Computed values

compound & space group & functional & result \\
\hline
TaGa2 & Cmcm & r2SCAN meta-GGA & E_hull 23 meV atom⁻¹; E_coh per atom 4.78 eV per atom; DOS at the Fermi level 0.32 per eV per atom; γ_bare 2.22 mJ/(mol K²); mass density 11.08 g/cm3; SOC-corrected formation energy -0.232 eV per atom \\
TiFe6Si6 & P6/mmm & r2SCAN meta-GGA & E_hull 18 meV atom⁻¹; E_coh per atom 5.02 eV per atom; DOS at the Fermi level 0.28 per eV per atom; γ_bare 8.6 mJ/(mol K²); mass density 5.76 g/cm3 \\
NiPt6Cu & P4/mmm & r2SCAN meta-GGA & E_hull 8 meV atom⁻¹; E_coh per atom 5.44 eV per atom; DOS at the Fermi level 0.86 per eV per atom; γ_bare 16.16 mJ/(mol K²); mass density 18.67 g/cm3; SOC-corrected formation energy -0.102 eV per atom \\
FeRh5Al4 & P4/mmm & r2SCAN meta-GGA & E_hull 10 meV atom⁻¹; E_coh per atom 5.61 eV per atom; DOS at the Fermi level 0.27 per eV per atom; γ_bare 6.3 mJ/(mol K²); mass density 8.51 g/cm3 \\
Y3Ga4 & Cmcm & r2SCAN meta-GGA & E_hull 77 meV atom⁻¹; E_coh per atom 4.08 eV per atom; DOS at the Fermi level 0.50 per eV per atom; γ_bare 8.19 mJ/(mol K²); mass density 5.83 g/cm3 \\
Sc3GaO & Pm-3m & r2SCAN meta-GGA & E_hull 0.0 meV atom⁻¹; E_coh per atom 5.19 eV per atom; DOS at the Fermi level 0.58 per eV per atom; γ_bare 6.90 mJ/(mol K²); mass density 4.49 g/cm3 \\
ScTi5In2 & Amm2 & r2SCAN meta-GGA & E_hull 39 meV atom⁻¹; E_coh per atom 4.23 eV per atom; DOS at the Fermi level 0.60 per eV per atom; γ_bare 11.36 mJ/(mol K²); mass density 5.49 g/cm3 \\
ScPtSi2 & Pnma & r2SCAN meta-GGA & E_hull 50 meV atom⁻¹; E_coh per atom 5.66 eV per atom; DOS at the Fermi level 0.37 per eV per atom; γ_bare 3.52 mJ/(mol K²); mass density 7.25 g/cm3; SOC-corrected formation energy -0.901 eV per atom \\
Ca2Ni3PdSb4 & P-4m2 & r2SCAN meta-GGA & E_hull 36 meV atom⁻¹; E_coh per atom 3.83 eV per atom; DOS at the Fermi level 0.51 per eV per atom; γ_bare 12.0 mJ/(mol K²); mass density 6.93 g/cm3; SOC-corrected formation energy -0.590 eV per atom \\
D022 VPd3 & I4/mmm & r2SCAN meta-GGA & E_hull 0.0 meV atom⁻¹; E_coh per atom 4.52 eV per atom; DOS at the Fermi level 0.72 per eV per atom; γ_bare 6.84 mJ/(mol K²); mass density 10.6 g/cm3 \\
Cr3Si-type Ti3Hg & - & r2SCAN meta-GGA & E_hull 0.0 meV atom⁻¹; DOS at the Fermi level 0.83 per eV per atom; γ_bare 7.80 mJ/(mol K²); mass density 8.25 g/cm3; SOC-corrected formation energy -0.198 eV per atom \\
LiNiUS3 & P21/m & r2SCAN meta-GGA & E_hull 36 meV atom⁻¹; E_coh per atom 4.78 eV per atom; DOS at the Fermi level 0.27 per eV per atom; γ_bare 3.84 mJ/(mol K²); mass density 5.94 g/cm3; SOC-corrected formation energy -1.359 eV per atom \\
Ag2CuSiS4 & I-4 & r2SCAN meta-GGA & E_hull 17 meV atom⁻¹; E_coh per atom 3.69 eV per atom; DOS at the Fermi level 0.65 per eV per atom; γ_bare 12.32 mJ/(mol K²); mass density 4.49 g/cm3 \\
TaZn7 & Fm-3m & r2SCAN meta-GGA & E_hull 56 meV atom⁻¹; E_coh per atom 2.29 eV per atom; DOS at the Fermi level 0.24 per eV per atom; γ_bare 4.48 mJ/(mol K²); mass density 8.97 g/cm3; SOC-corrected formation energy -0.005 eV per atom \\
Sc2IrAg & Fm-3m & r2SCAN meta-GGA & E_hull 14 meV atom⁻¹; E_coh per atom 5.22 eV per atom; DOS at the Fermi level 0.52 per eV per atom; γ_bare 4.88 mJ/(mol K²); mass density 9.02 g/cm3; SOC-corrected formation energy -0.702 eV per atom \\
La2Fe5Si4 & Fmmm & r2SCAN meta-GGA & E_hull 127 meV atom⁻¹; E_coh per atom 4.88 eV per atom; DOS at the Fermi level 0.29 per eV per atom; γ_bare 7.6 mJ/(mol K²); mass density 6.04 g/cm3 \\
La3Au & Pnma & r2SCAN meta-GGA & E_hull 17 meV atom⁻¹; E_coh per atom 4.26 eV per atom; DOS at the Fermi level 0.91 per eV per atom; γ_bare 8.60 mJ/(mol K²); mass density 7.54 g/cm3; SOC-corrected formation energy -0.477 eV per atom \\
La2ZnFeO6 & R-3 & r²SCAN+U & E_hull 24 meV atom⁻¹; DOS at the Fermi level 0.13 per eV per atom; γ_bare 3.0 mJ/(mol K²); mass density 6.86 g/cm3 \\
Nb8Ge & Fmmm & r2SCAN meta-GGA & E_hull 95 meV atom⁻¹; E_coh per atom 6.22 eV per atom; DOS at the Fermi level 0.83 per eV per atom; γ_bare 17.55 mJ/(mol K²); mass density 8.51 g/cm3 \\
Sr3LaTe4 & Cmmm & r²SCAN+rVV10 & E_hull 33 meV atom⁻¹; E_coh per atom 4.47 eV per atom; DOS at the Fermi level 0.31 per eV per atom; γ_bare 5.84 mJ/(mol K²); mass density 5.28 g/cm3; SOC-corrected formation energy -1.950 eV per atom \\
PdCu5Au6 & Immm & r2SCAN meta-GGA & E_hull 6 meV atom⁻¹; E_coh per atom 3.75 eV per atom; DOS at the Fermi level 0.28 per eV per atom; γ_bare 7.9 mJ/(mol K²); mass density 14.99 g/cm3; SOC-corrected formation energy -0.087 eV per atom \\
LaPd8Au4 & I4/mmm & r2SCAN meta-GGA & E_hull 55 meV atom⁻¹; E_coh per atom 4.17 eV per atom; DOS at the Fermi level 0.54 per eV per atom; γ_bare 16.4 mJ/(mol K²); mass density 12.93 g/cm3; SOC-corrected formation energy -0.303 eV per atom \\
Nb2Ni3Zn & Fmmm & r2SCAN meta-GGA & E_hull 64 meV atom⁻¹; E_coh per atom 4.90 eV per atom; DOS at the Fermi level 0.66 per eV per atom; γ_bare 9.36 mJ/(mol K²); mass density 8.95 g/cm3 \\
YRuGa2 & Pnma & r2SCAN meta-GGA & E_hull 5 meV atom⁻¹; E_coh per atom 4.66 eV per atom; DOS at the Fermi level 0.34 per eV per atom; γ_bare 3.16 mJ/(mol K²); mass density 7.39 g/cm3 \\